Compound  Space group  Functional  Result
RuCu3Ga5  I-4m2  rMS-RPBEl  unit cell volume (Z = 2) 281.2 Å³
CaF2  Fm-3m  DFT (r2SCAN)  volume of the unit cell (Z = 4) 160.9 Å³; volume per atom 13.41 Å³
L12 VIr3  -  optB88-vdW  unit cell volume (4 atoms) 56.74 Å³
In3PSb2  Imm2  DFT (PBEsol)  unit-cell volume 375.3 Å³; number of atoms in the cell 12; volume per atom 31.27 Å³
RbBiCdTe3  P21/m  r²SCAN+rVV10  cell volume (12 atoms) 451.7 Å³
Cd5Zn3S7Se  R3m  DFT (PBE)  unit cell volume (hexagonal axes) 1164 Å³; number of formula units Z 3
Cu2HgGeSe3Te  Amm2  DFT (PBEsol)  cell volume V 770.1 Å³; number of formula units Z 4
C16H22Br6F2N2Sn  P-1  r²SCAN+D3(BJ)  cell volume 601.4 Å³; number of atoms in the cell 49
tetragonal RDP  -  r²SCAN+rVV10  volume of the unit cell (32 atoms) 404.8 Å³
thortveitite-type scandium pyrosilicate  -  DFT (PBE)  unit cell volume (Z = 2) 259.2 Å³
Sc2VTe5  P-3m1  r²SCAN+rVV10  volume of the unit cell 1817 Å³; number of atoms in the cell 64
MgSnAs2  R3m  DFT (r2SCAN)  volume of the unit cell (hexagonal axes) 332.4 Å³; number of formula units Z 3